First-principles data

hybrid DFT (HSE06) predicts that Ti3V3Mo2WCo3 [Imm2] has a unit-cell volume of 322.1 Å³ and a number of atoms in the cell of 24.
PET-OMat-S (machine-learned potential) predicts that Ge2BiSbS5 [Cm, no. 8] has a cell volume V (Z = 2) of 452.2 Å³.
SevenNet-l3i5 (machine-learned potential) gives TiTaMo6 [P4/mmm, no. 123] a unit cell volume (Z = 1) of 128.8 Å³.
CHGNet 0.3.0 (machine-learned potential) predicts that Ga2PAs [P-4m2, no. 115] has a volume of the conventional unit cell of 176.7 Å³, a number of formula units Z of 2 and a volume per atom of 22.09 Å³.
PET-MAD-S 1.6 (machine-learned potential) gives SrAgSeBr [P4/nmm, no. 129] a cell volume (Z = 2) of 209.6 Å³.
DFT-PBEsol gives PbAsO3 [Fm-3m, no. 225] a unit-cell volume of 495.3 Å³ and a number of atoms in the cell of 40.
hybrid DFT (HSE06) gives ZrAu2CuZn2 [C2/m, no. 12] a volume of the unit cell of 200.0 Å³ and a number of formula units Z of 2.
DFT (LDA) gives HfO2 [Pmn21, no. 31] a conventional cell volume (Z = 2) of 64.45 Å³.
DFT (r2SCAN) predicts that Ba7Ru4O15Br2 [R-3m] has a cell volume (hexagonal axes, Z = 3) of 1551 Å³.
CHGNet 0.3.0 (machine-learned potential) gives BaSrHf2O6 [R3] a unit-cell volume (hexagonal axes, 30 atoms) of 469.3 Å³.
hybrid DFT (HSE06) gives CrSn2 [Fddd, no. 70] a conventional cell volume of 896.3 Å³ and a number of atoms in the cell of 48.
MACE-MPA-0 (machine-learned potential) gives Cu2AlIn5P4S4 [I-42m, no. 121] a volume of the unit cell of 750.8 Å³, a number of formula units Z of 2 and a volume per atom of 23.46 Å³.
DFT (r2SCAN) gives ZrTiFe2Ir2Al2 [P-4m2, no. 115] a cell volume V (8 atoms) of 111.8 Å³.
PBE+D3(BJ) gives AlB3P4 [P-6m2] a volume of the unit cell (8 atoms) of 141.2 Å³.
PBE0 predicts that rhombohedral B4C [R-3m, no. 166] has a volume of the unit cell (hexagonal axes, Z = 9) of 328.9 Å³.
DFT (r2SCAN) gives Y2IrGa3 [Cm, no. 8] a volume of the unit cell (12 atoms) of 236.6 Å³ and a volume per atom of 19.72 Å³.
TPSS predicts that Mo2Ga [I4/mmm, no. 139] has a unit cell volume of 91.53 Å³ and a number of atoms in the cell of 6.
PET-OMAD-S+D3(BJ) (machine-learned potential) predicts that Y5Sc3Bi6As2 [R-3m, no. 166] has a cell volume (hexagonal axes) of 1253 Å³ and a number of atoms in the cell of 48.
DFT (r2SCAN) predicts that BaPdAg2In [Imm2] has a unit cell volume (10 atoms) of 246.4 Å³.
PET-OMat-S (machine-learned potential) predicts that YCo2Ge2 [I4/mmm, no. 139] has a unit cell volume of 158.8 Å³ and a number of atoms in the cell of 10.
DFT (r2SCAN) predicts that ZrRhCuSi2 [I-4m2, no. 119] has a cell volume (Z = 2) of 147.2 Å³.
DFT (r2SCAN) predicts that Ra3CaO4 [C2/m, no. 12] has a unit cell volume (Z = 2) of 335.0 Å³ and a volume per atom of 20.94 Å³.
r2SCAN+rVV10 gives Y2SbO5 [P-1] a unit cell volume (Z = 8) of 885.1 Å³.
DFT (r2SCAN) gives Pd8In [I4/mmm] a volume of the unit cell (18 atoms) of 276.3 Å³.